formula, symmetry, method, negative of the RPA specific enthalpy of formation [kJ/g]
NbNiAs, Pnma, derived from the RPA on formation and cohesion (on r²SCAN's orbitals), 0.762